Computed values

| compound | symmetry | case | method | remark | result | lab value |
|---|---|---|---|---|---|---|
| VCr2Ru | F-43m | - | r²SCAN | - | shortest Cr–Cr distance 2.58 Å; NN V–Cr separation 2.58 Å; NN V–Ru separation 2.58 Å | - |
| Cu4CdZnSn2S8 | P-42m | tin-119 Mössbauer spectra | r²SCAN | - | average isomer shift relative to CaSnO3 or SnO2 1.63 mm/s | - |
| Sr2Ag4Zn3Al | P-4m2 | - | r²SCAN | - | NN Ag–Zn separation 2.61 Å; NN Ag–Al separation 2.65 Å; NN Sr–Zn separation 3.43 Å | - |
| monoclinic HfMo2O8 | C2/c | H_{i} | r2SCAN with HSE06 band edges | - | no. of unpaired e⁻ (charge +1) 0.00; no. of unpaired e⁻ (charge 0) 1 | - |
| NaFe(SO4)F·2H2O | P21/m | - | r2SCAN+U | - | V/N 10 Å³/atom | - |
| Co4GeB | Pnma | - | r²SCAN | - | Co 3d PDOS per atom integrated over occupied states 7.8; mean energy of the filled cobalt 3d states measured from the Fermi level -2.51 eV; Ge 4s PDOS per atom integrated over occupied states 1.4; mean energy of the filled germanium 4s states measured from the Fermi level -9.98 eV; Ge 4p PDOS per atom integrated over occupied states 3.1; mean energy of the filled germanium 4p states measured from the Fermi level -4.74 eV | - |
| wurtzite-stannite Cu2CdGeS4 | - | conduction electrons | r2SCAN with spin–orbit coupling | The undoped crystal's own electrons and holes change the coefficient by 10 μV/K or more up to 10¹⁸ per cm³ at 900 K, and the second set's often at heavier doping and lower temperature too. Those values hang on the gap, and on giving electrons and holes the same relaxation time. r2SCAN usually makes a gap too narrow. HSE06 gives these bands a gap of 1.67 eV | maximum power factor per unit relaxation time (PF/τ) at 300 K 1.5 ×10¹⁰ W/(m K² s); maximum power factor per unit relaxation time (PF/τ) at 600 K 4.1 ×10¹⁰ W/(m K² s); maximum power factor per unit relaxation time (PF/τ) at 900 K 9.6 ×10¹⁰ W/(m K² s) | - |
| Lu | R-3m | - | r²SCAN | - | calculated band gap 0.0 eV | Lu (phase not stated): band gap 0 eV (metallic, no gap) |
| InGa2BP4 | P-42m | - | r²SCAN | - | V/N 19 Å³/atom | - |
| TlDySe2 | R-3m | - | HSE | - | intrinsic thermopower at 900 K with a scattering rate proportional to the density of states 925 uV/K | - |
| Nb4CN | P-3m1 | - | BEEF-vdW | - | lowest ω_opt(Γ) (< 0 if imaginary) 79.47 cm-1 | - |
| MgZnMnO4 | Imma | at 600 K | r2SCAN+U | - | median phonon mean free path for heat conduction 38 nm; median group velocity of heat-carrying phonons 3.8 km s⁻¹; median relaxation time of heat-carrying phonons 8.2 ps | - |
| KAsO3 | P-1 | - | r²SCAN | - | effective mass of electrons at an angle of 26° to [1−10] 0.60 mₑ; electron effective mass at 12° from the c axis 0.61 mₑ; effective mass of electrons at an angle of 18° to [110] 0.73 mₑ | - |
| Zn2Ge3O8 | C2/m | V_{Ge}[0], 2a site (0, 0, 0), Ge-rich conditions | r²SCAN | - | formation energy E_f 9.9 eV | - |
| V5Si(100) surface | Cmmm | 8.1-Å-thick slab | optB88-vdW | - | work function Φ 4.9 eV | - |
| Mo4AlGeC2 | P-6m2 | Sb_{Ge}, substituted fraction x = 1/4 | PET-MAD-S 1.6 (machine-learned potential) | - | energy of substitution 0.8 eV | - |